With TPSS, we obtain for K2ClBr in R-3m a conventional cell volume (hexagonal axes, 12 atoms) of 427.6 Å³.
Calculations on Mg2B in P-3m1 with OFR2 yield a volume of the unit cell of 93.77 Å³, a number of formula units Z of 2 and a volume per atom of 15.63 Å³.
With rVV10, we obtain for Mo2Se3S in P-1 a cell volume V of 257.8 Å³, a number of formula units Z of 2 and a volume per atom of 21.48 Å³.
Calculations on ZrInSb2 in Amm2 with r2SCAN meta-GGA yield a volume of the conventional unit cell of 201.1 Å³ and a number of atoms in the cell of 8.
Calculations on Ti2PtNiSi2 in R3m with r2SCAN meta-GGA yield a cell volume V (hexagonal axes) of 280.2 Å³ and a number of formula units Z of 3.
Calculations on Zr2Mn3Ge in P63/mmc with r2SCAN meta-GGA yield a volume of the conventional unit cell of 201.6 Å³ and a number of formula units Z of 2.
With r2SCAN meta-GGA, we obtain for CsK2CuO2 in I4/mmm a unit cell volume of 268.8 Å³, a number of formula units Z of 2 and a volume per atom of 22.40 Å³.
Calculations on CaCo2PtO6 in Cmmm with r2SCAN meta-GGA yield a conventional cell volume (Z = 2) of 204.0 Å³.
Calculations on MgBeS2 in P41212 with r2SCAN meta-GGA yield a conventional cell volume (16 atoms) of 300.8 Å³ and a volume per atom of 18.80 Å³.
Calculations on Cr4TiC5 in R-3m with DFT (PBEsol) yield a unit cell volume (hexagonal axes, 30 atoms) of 256.5 Å³.
Calculations on MnAl2Si in P63/mmc with WC yield a unit cell volume (8 atoms) of 109.2 Å³.
With PET-MAD-S 1.6 (machine-learned potential), we obtain for MgGaAlSe2STe in P1 a unit cell volume of 184.9 Å³, a number of atoms in the cell of 7 and a volume per atom of 26.42 Å³.
Calculations on 3R-moly disulfide in R3m with rVV10 yield a unit cell volume (hexagonal axes, 9 atoms) of 165.7 Å³ and a volume per atom of 18.41 Å³.
Calculations on Mn2CoPt2Ni in P4mm with MACE-MPA-0 (machine-learned potential) (remark: not the ground state) yield a unit cell volume of 82.54 Å³ and a number of formula units Z of 1.
With HSE06 hybrid DFT, we obtain for SrPtSn2Si in I4mm a cell volume V of 232.5 Å³ and a number of atoms in the cell of 10.
Calculations on Pt5Ga in P-1 with HSE06 hybrid DFT yield a conventional cell volume of 89.95 Å³ and a number of formula units Z of 1.